Simulation summary

| Compound | Symmetry | Theory | Result |
|---|---|---|---|
| FeCo2Sn3 | Pmma | r2SCAN | calculated energy band gap 0.0 eV |
| monoclinic HfS3(001)/rhombohedral IrF3(10-14) interface | - | r²SCAN+rVV10 with HSE06 band edges | Ev(HfS3) - Ev(IrF3) -0.88 eV; Ec(HfS3) - Ec(IrF3) -2.17 eV |
| orthorhombic UWO5 | P2221, #17 | HSE06 | calculated minimum direct band gap 1.08 eV |
| triclinic CaCr4(PO4)4 | P1, #1 | r²SCAN+U | ⟨q_Bader⟩(Ca) 1.68 e; ⟨q_Bader⟩(Cr) 1.73 e; ⟨q_Bader⟩(P) 3.87 e; ⟨q_Bader⟩(O) -1.51 e |
| orthorhombic Fe3Pt5 | Ibam, #72 | r2SCAN | mean Fe Bader volume 9.8 Å^3; mean Pt Bader volume 17.2 Å^3 |
| orthorhombic HgUO4 | Cmmm, #65 | r²SCAN+rVV10 | second-order elastic constant C44 49.7 GPa; second-order elastic constant C55 19.5 GPa; second-order elastic constant C66 2.5 GPa |
| monoclinic Ag2RuO2F4 | C2/m, #12 | r²SCAN+rVV10 shifted to the HSE06 gap | refractive index for 589 nm light polarised parallel to the b-axis 2.11; refractive index at 589 nm for light polarized at 10° to a 2.35; refractive index at 589 nm for light polarized nearly perpendicular to the ab plane 6.23 |
| MgGa2Te4 | R-3m | r²SCAN+rVV10 | Fermi-level density of states g(EF) in the presence of SOC 0.009 per eV per atom |